First-principles data

crystal, space group, system, method, remark, result
Nb-In compound Nb₂In, "I4/mmm, no. 139", "point defect In_Nb⁰, 27-atom cell", DFT-PBEsol, -, density of states within about 0.4 eV of the Fermi level 0.819 states/eV per atom
Ru-Sn compound Ru₁₃Sn₃, "Pm-3m, no. 221", -, DFT-r2SCAN, -, density of states within about 0.4 eV of the Fermi level 0.810 states/eV per atom; spin polarisation near the Fermi level 9.74 %; largest spin moment on one atom 2.073 μB
TaPt3, P-6m2, -, DFT-HSE06, -, density of states within about 0.4 eV of the Fermi level 0.429 states/eV per atom
ZrScAg8, P4/m, -, r2SCAN+SOC, -, density of states within about 0.4 eV of the Fermi level 0.270 states/eV per atom; energy of mixing from ZrAg4 and ScAg4 in the I4/m structure -9.133 meV/atom
Sb1 Sc5 Te4, "I4/m, no. 87", "point defect Cᵢ⁰, 30-atom cell", DFT-HSE06, -, density of states within about 0.4 eV of the Fermi level 0.453 states/eV per atom
B1 Co1 N1 Sc1, "P4/nmm, no. 129", "point defect In_Sc, 1 in 8", optB86b-vdW, -, density of states within about 0.4 eV of the Fermi level 0.331 states/eV per atom
nickel zirconium germanide (Ni₂ZrGe₂), "I4/mmm, no. 139", -, DFT-HSE06, -, density of states within about 0.4 eV of the Fermi level 0.394 states/eV per atom
Ru-Rh-Ga compound RuRh₂Ga₃, "P4/mmm, no. 123", -, DFT (LDA), -, density of states within about 0.4 eV of the Fermi level 0.350 states/eV per atom
Hf3 S4 Te2, "P3m1, no. 156", -, rev-vdW-DF2, -, density of states within about 0.4 eV of the Fermi level 0.205 states/eV per atom
B11 TiAu, "P4/nmm, no. 129", "point defect Cd_Au, 1 in 16", r2SCAN+SOC, -, density of states within about 0.4 eV of the Fermi level 0.527 states/eV per atom
scandium ruthenium silver carbide (Sc₂RuAgC), "P4/mmm, no. 123", "point defect N_C, 1 in 6", DFT-r2SCAN, -, density of states within about 0.4 eV of the Fermi level 0.469 states/eV per atom
Ca-Pt-Cu compound Ca₃Pt₃Cu, "Cmcm, no. 63", "point defect Au_Cu, 1 in 6", DFT-HSE06, -, density of states within about 0.4 eV of the Fermi level 0.301 states/eV per atom
Ta2V3Mo, R-3m, "Cr substituting for V, 1 in 12", DFT (LDA), "doubtful: the average over energy may be far from the value at the Fermi level itself, and can even change the other way", density of states within about 0.4 eV of the Fermi level 0.684 states/eV per atom
In4 N2 P1 Sb1, "Amm2, no. 38", "point defect S_Sb, 1 in 4", DFT-r2SCAN, -, density of states within about 0.4 eV of the Fermi level 0.125 states/eV per atom
Ba7In3O2, P2/m, "Y substituting for Ba (site 3 of 4), 1 in 14", DFT-PBEsol, -, density of states within about 0.4 eV of the Fermi level 0.525 states/eV per atom
yttrium hafnium nitride (Y₅HfN₆), "C2/m, no. 12", -, DFT-r2SCAN, -, density of states within about 0.4 eV of the Fermi level 0.125 states/eV per atom
scandium antimonide (ScSb₂), "P4/nmm, no. 129", -, HSEsol, -, density of states within about 0.4 eV of the Fermi level 0.447 states/eV per atom
copper zinc arsenide (CuZnAs), "Cmc2₁, no. 36", -, DFT-PBEsol, -, density of states within about 0.4 eV of the Fermi level 0.118 states/eV per atom
Mn-Ru-Pb compound MnRu₄Pb₃, "I4/mmm, no. 139", -, vdW-DF-C09, -, density of states within about 0.4 eV of the Fermi level 0.641 states/eV per atom; largest spin moment on one atom 3.496 μB
indium bismuth selenide (In₂BiSe₄), "Imma, no. 74", -, HSEsol, -, density of states within about 0.4 eV of the Fermi level 0.221 states/eV per atom
Nb-V-Pt compound Nb₆VPt, "I4/mmm, no. 139", "point defect Nb_Pt⁰, 32-atom cell", DFT-r2SCAN, -, density of states within about 0.4 eV of the Fermi level 0.976 states/eV per atom
barium titanium ruthenium oxide (Ba₄TiRuO₈), "Cmmm, no. 65", -0.5% uniaxial strain along [010], DFT-PBEsol, -, "density of states within about 0.4 eV of the Fermi level 0.266 states/eV per atom; spin polarisation near the Fermi level -89.29 %; largest spin moment on one atom 1.307 μB; energy relative to the unstrained cell 0.200 meV/atom; uniaxial stress, positive in tension -0.789 GPa"
Se3 Sn3 Te5 V1, "P3m1, no. 156", -, BEEF-vdW, -, density of states within about 0.4 eV of the Fermi level 0.604 states/eV per atom; spin polarisation near the Fermi level 19.82 %; largest spin moment on one atom 1.781 μB
magnesium iridium oxide (Mg₃IrO₆), "R-3, no. 148", -, AM05, -, density of states within about 0.4 eV of the Fermi level 0.619 states/eV per atom
Y-Nb-Fe compound Y₃NbFe₈, "Cm, no. 8", "point defect V_Y⁰ (next to 12 Fe, 3 Nb and 1 Y), 36-atom cell", DFT-PBEsol, -, density of states within about 0.4 eV of the Fermi level 0.985 states/eV per atom; spin polarisation near the Fermi level -11.76 %; net spin moment of the cell 33.97 μB; largest spin moment on one atom 1.925 μB
Ca-Mg-Tl-Al compound Ca₂MgTl₄Al₂, "P-1, no. 2", P-1 order with 33% unlike pairs, DFT-PBEsol, -, density of states within about 0.4 eV of the Fermi level 0.407 states/eV per atom; energy relative to the C2/m order 19.90 meV/atom
As1 Sb2 Te1, "R-3m, no. 166", -, mTASK, -, density of states within about 0.4 eV of the Fermi level 0.475 states/eV per atom
P3 S4 Sc8, "C2/m, no. 12", -, DFT-HSE06, -, density of states within about 0.4 eV of the Fermi level 0.319 states/eV per atom
ordered PtS₀.₂₅Se₁.₂₅Te₀.₅, "P1, no. 1", "point defect S_Pt⁰ (site 4 of 4), 24-atom cell", HISS, -, density of states within about 0.4 eV of the Fermi level 0.130 states/eV per atom
As1 Ge1 Te2 Zr2, "P-4m2, no. 115", -, DFT (LDA), -, density of states within about 0.4 eV of the Fermi level 0.364 states/eV per atom
Ag6 O8 Te1, "R-3, no. 148", "point defect Hᵢ⁰, 30-atom cell", HSEsol, -, density of states within about 0.4 eV of the Fermi level 0.243 states/eV per atom
Al1 Ba1 O8 P2, "P-3m1, no. 164", -, DFT-PBEsol, -, density of states within about 0.4 eV of the Fermi level 0.499 states/eV per atom